First-principles data

[r2SCAN] α-CdUO4: unit-cell volume (hexagonal axes) = 226.5 Å³, number of formula units Z = 3
[r2SCAN] orthorhombic AlZnP3 (Pnn2, no. 34): volume of the unit cell (Z = 4) = 402.8 Å³
[PBEsol] monoclinic In8Al2As8BiSb (Pm, no. 6): volume of the unit cell (Z = 1) = 574.3 Å³
[MACE-MPA-0 (machine-learned potential)] orthorhombic Ni4MnCr (Amm2, no. 38): cell volume V (Z = 2) = 134.6 Å³, volume per atom = 11.22 Å³
[PBEsol] monoclinic Ga3Sb2N (Cc, no. 9): volume of the conventional unit cell (24 atoms) = 508.2 Å³
[PBEsol] monoclinic Ag3SrBa2O6 (C2/m, no. 12) (remark: doubtful: it relaxed to a cell whose proportions differ from the given one's by over 8%): volume of the unit cell (24 atoms) = 376.8 Å³
[r2SCAN+U] rhombohedral VCo3O6 (R3, no. 146): volume of the unit cell (hexagonal axes) = 289.8 Å³, number of atoms in the cell = 30
[r2SCAN+rVV10] monoclinic AgBa2P2 (C2/m, no. 12): cell volume = 551.0 Å³, number of formula units Z = 4
[r2SCAN] cubic BiCs3Cl6 (Fm-3m, no. 225): cell volume V = 1669 Å³, number of formula units Z = 4
[r2SCAN] orthorhombic GeSb2S2Te2 (Pmm2, no. 25): cell volume = 413.1 Å³, number of formula units Z = 2
[HSE06] Na2Pd3Se4 (Fmmm): cell volume = 840.0 Å³, number of formula units Z = 4, volume per atom = 23.33 Å³
[PBE] trigonal GeSi4C (P3m1, no. 156): unit cell volume = 106.2 Å³, number of formula units Z = 1, volume per atom = 17.69 Å³